First-principles data

At the r2SCAN meta-GGA level, SrV2O6 (strontium metavanadate) in Pnma shows a maximum phonon frequency of 1058 cm⁻¹, a ⟨ωph⟩ of 392 cm⁻¹, a ΘD from the first moment of the phonon DOS of 753 K, a largest gap in the phonon spectrum of 58 cm⁻¹, an E_ZPE of 73.0 meV atom⁻¹ and a cV(298 K) of 0.578 J g⁻¹ K⁻¹. At the r2SCAN meta-GGA level, Ca2 O4 Zr1 in Pbam shows a maximum phonon frequency of 658 cm⁻¹, a maximum ωLO(Γ) of 658 cm⁻¹, a ⟨ωph⟩ of 329 cm⁻¹, a ΘD from the first moment of the phonon DOS of 631 K, a largest gap in the phonon spectrum of 0 cm⁻¹ and an E_ZPE of 61.1 meV atom⁻¹.